{"formula": "K2NiF4-type Sr2CrO4", "xc": "r²SCAN+U", "density [g/cm³]": 5.29, "energy above competing phases [meV/atom]": 8}